First-principles data

At the AMSET (r2SCAN's bands fitted to HSE06's, with spin-orbit coupling) level, trigonal BaMgCdAs2 [P3m1, #156] (temperature: 300, bands: hse06, carriers: electrons, doping: 19) shows an n-type carrier mobility at 300 K computed with AMSET of 482 cm²/(V s), an AMSET electron mobility along the second-best axis at 300 K of 536 cm²/(V s), a ratio of POP to total scattering rate for electrons in the pristine crystal at T = 300 K of 99 %, a polar optical phonon scattering rate of electrons in the pure crystal at 300 K of 30.2 per ps, an electron mobility at n = 10¹⁹ cm⁻³ and 300 K (AMSET) of 561 cm²/(V s) and an electrical conductivity σ calculated with AMSET for 10¹⁹ cm⁻³ electron doping at 300 K of 899 S/cm.